First-principles data

MS0 run on Ruddlesden-Popper Ba2ZrO4 (I4/mmm), W dopant on a Zr site, 1 in 5 (remark: doubtful: it includes the strain energy of another functional's geometry) finished: substitution energy = 5.9 eV
PET-OMat-S (machine-learned potential) run on TiIr2RhAl4 (R-3m), Ga dopant on an Al site (8-fold site), 1 in 16 (remark: not the ground state) finished: substitution energy = 0.4 eV